Computed values

| formula | space group | method | net magnetization [μB/atom] |
|---|---|---|---|
| BiYLa | Cmcm | r2SCAN+rVV10 | 0.27 |